Simulation summary

monoclinic scandium carbodiimide (space group C2/m, No. 12) by mBJ → calculated offset of the smallest direct gap above E_g from the modified Becke–Johnson (mBJ) potential 0.27 eV